PET-OMAD-S (machine-learned potential) run on Mo2H [C2/m] finished: volume of the conventional unit cell = 65.70 Å³, number of formula units Z = 2